Simulation summary

We ran r²SCAN+rVV10 on trigonal CuAlP2S6 (P-31c) and found that its conventional cell volume (20 atoms) is 382.0 Å³.
When triclinic Cd12S10TeSe (P1) is calculated with r²SCAN, the unit-cell volume (Z = 1) is 635.1 Å³.
When hexagonal As (P63/mmc) is calculated with LDA, the volume of the conventional unit cell is 39.12 Å³ and the number of atoms in the cell is 2.
We ran OFR2 on orthorhombic KTlCdSnTe4 (I222) and found that its unit cell volume is 519.7 Å³, its number of atoms in the cell is 16 and its volume per atom is 32.48 Å³.
We ran r²SCAN+rVV10 on tetragonal Cs2CdGeTe4 (I-42m) and found that its volume of the conventional unit cell is 604.6 Å³ and its number of formula units Z is 2.
When 2H-BaNiO3 is calculated with r²SCAN, the unit-cell volume is 132.1 Å³, the number of atoms in the cell is 10 and the volume per atom is 13.21 Å³.
We ran GGA-PBE on PdInAl (F-43m) and found that its volume of the conventional unit cell is 241.1 Å³ and its number of formula units Z is 4.
When CaNiGa (Pnma) is calculated with r²SCAN, the conventional cell volume is 218.4 Å³ and the number of atoms in the cell is 12.
When rhombohedral barium iron hafnium oxide BaFe2HfO6 (R3) is calculated with PET-OMat-S+D3(BJ) (machine-learned potential), the unit-cell volume (hexagonal axes) is 378.1 Å³ and the number of atoms in the cell is 30.
We ran GGA-PBEsol on trigonal InAl3N2P2 (P3m1) and found that its unit cell volume is 128.1 Å³, its number of formula units Z is 1 and its volume per atom is 16.01 Å³.
When tetragonal Cr6N2AsP (I-42m) is calculated with GGA-PBEsol (remark: doubtful), the unit cell volume is 211.4 Å³ and the number of formula units Z is 2.
We ran r²SCAN+rVV10 on Rb3Li2Zn2Te7 (C2/m) and found that its unit-cell volume (Z = 2) is 892.6 Å³ and its volume per atom is 31.88 Å³.
We ran PET-MAD-S 1.6+D3(BJ) (machine-learned potential) on trigonal indium aluminum phosphide In2AlP3 (P3m1) and found that its cell volume (6 atoms) is 141.5 Å³.
When monoclinic CoNiAu2Sn4 intermetallic (C2/m) is calculated with r²SCAN, the unit cell volume (16 atoms) is 310.9 Å³.
When orthorhombic zirconium titanium silicide ZrTi2Si6 (C222) is calculated with WC, the unit cell volume (18 atoms) is 266.2 Å³ and the volume per atom is 14.79 Å³.
We ran PET-OMat-S (machine-learned potential) on orthorhombic IrPt7 intermetallic (Cmmm) and found that its cell volume (16 atoms) is 247.7 Å³.
When trigonal Mo4Al2CN (P-3m1) is calculated with SevenNet-l3i5 (machine-learned potential), the unit-cell volume (Z = 1) is 106.1 Å³ and the volume per atom is 13.27 Å³.
We ran GGA-PBEsol on monoclinic Si4GeC3 (Cm) and found that its volume of the conventional unit cell is 203.3 Å³ and its number of atoms in the cell is 16.
When HfRu6Sn (P4/mmm) is calculated with GGA-PBEsol, the conventional cell volume (8 atoms) is 118.9 Å³ and the volume per atom is 14.86 Å³.
When A15 V3Pd (Pm-3n) is calculated with rev-vdW-DF2, the volume of the unit cell is 109.0 Å³ and the number of formula units Z is 2.
We ran r²SCAN on Ba2SrN3H3 (I4mm) and found that its conventional cell volume is 295.6 Å³ and its number of formula units Z is 2.
We ran r²SCAN on monoclinic cesium rubidium silver arsenide CsRbAgAs (P21/m) and found that its unit-cell volume (8 atoms) is 280.6 Å³.
We ran r²SCAN on rhombohedral BaLa2Ir intermetallic (R-3m) and found that its cell volume (hexagonal axes) is 496.9 Å³ and its number of formula units Z is 3.
We ran rigid-ion Morse (force field) on orthorhombic barium strontium zirconium oxide BaSrZr2O6 (Fmm2) (remark: doubtful: the cells may differ in a second way, such as a distortion that only some of them made, so their differences needn't come from the stated change) and found that its volume of the unit cell is 580.7 Å³, its number of formula units Z is 4 and its volume per atom is 14.52 Å³.